compound & symmetry & method & result \\
\hline
Cs2SnPbBr6 & P4/m & MACE-MPA-0 (machine-learned potential) & unit cell volume (10 atoms) 415.0 Å³ \\
PbSrCl$_4$ & Pmn2$_1$, #31 & r²SCAN+rVV10 & cell volume V 306.7 Å³; number of formula units Z 2 \\
FeAl2F9 & P-3m1 & PET-OMat-S (machine-learned potential) & cell volume 155.7 Å³; number of atoms in the cell 12 \\
Mg2ZnCd3Se3Te3 & Cm & HSE06 & unit-cell volume 725.9 Å³; number of atoms in the cell 24; volume per atom 30.24 Å³ \\
Cs2Ga2As2O & C2/m & r²SCAN+rVV10 & cell volume V 363.6 Å³; number of formula units Z 2 \\
Al$_3$Cu$_3$Ru & R3m, #160 & SOGGA & cell volume (hexagonal axes, Z = 3) 276.8 Å³; volume per atom 13.18 Å³ \\
ReWTe$_4$ & P-6m2, #187 & rev-vdW-DF2 & volume of the conventional unit cell 154.2 Å³; number of atoms in the cell 6 \\
Pb2SSe & P4/mmm & SevenNet-l3i5 (machine-learned potential) & volume of the unit cell 114.3 Å³; number of atoms in the cell 4 \\
Ga$_5$Zr$_{11}$ & Amm2, #38 & r2SCAN & cell volume V 662.4 Å³; number of atoms in the cell 32 \\
LaCo2Si2 & Fmmm & HSE06 & unit-cell volume (Z = 4) 314.9 Å³ \\
PbGeO$_4$ & Cmmm, #65 & LDA & unit cell volume 137.2 Å³; number of atoms in the cell 12; volume per atom 11.43 Å³ \\
BN & F-43m, #216 & r2SCAN & conventional cell volume (8 atoms) 47.03 Å³ \\
Ag$_3$Ni$_2$Rh & P4/mmm, #123 & r²SCAN+rVV10 & unit cell volume 84.96 Å³; number of atoms in the cell 6 \\
CuAg$_3$ & I4/mmm, #139 & LDA & conventional cell volume 118.2 Å³; number of formula units Z 2 \\
rock-salt SiC & Fm-3m & r²SCAN+rVV10 & cell volume V (Z = 4) 65.08 Å³ \\
LuY$_3$O$_8$ & Cm, #8 & PBEsol & unit cell volume 299.3 Å³; number of atoms in the cell 24 \\
SrCaTe2 & R3m & r2SCAN & unit-cell volume (hexagonal axes, 12 atoms) 425.0 Å³ \\
ZnFr$_4$AsP & R3m, #160 & PBEsol & cell volume (hexagonal axes) 925.5 Å³; number of atoms in the cell 21; volume per atom 44.07 Å³ \\
HfTl$_2$F$_6$ & P-3m1, #164 & r2SCAN & conventional cell volume 155.0 Å³; number of atoms in the cell 9; volume per atom 17.22 Å³ \\
CdMgSe$_2$ & Cm, #8 & N12 & cell volume 432.1 Å³; number of formula units Z 4 \\
Ge2ZrTiO6 & Fm-3m & BLYP & cell volume 532.4 Å³; number of atoms in the cell 40; volume per atom 13.31 Å³ \\
RhAs4 & R-3m & r²SCAN+rVV10 & conventional cell volume (hexagonal axes) 281.6 Å³; number of formula units Z 3 \\
AlAgMg & Amm2, #38 & r2SCAN & volume of the conventional unit cell 434.6 Å³; number of atoms in the cell 24 \\
ZnCdCa$_3$As$_2$S$_2$ & R-3m, #166 & r²SCAN+rVV10 & unit cell volume (hexagonal axes, Z = 6) 1219 Å³ \\